First-principles data

Crystal  Symmetry  System  Theory  Binding energy (BE) of one additional Cu atom [eV]  Volume change on inserting one Cu atom [Å^3]  ΔM_tot of the cell on adding one Cu atom [μB]
AlHf4N3  P63/mmc  Cu interstitial  r2SCAN  0.02  5.6  0.00